First-principles data

compound & space group & method & result \\
\hline
K3SiF7 & No. 127 & r2SCAN+rVV10 & net moment per formula unit 0.00 μB \\
Hg4TeSe3 & No. 215 & r2SCAN+rVV10 & total spin moment 0.00 μB per formula unit \\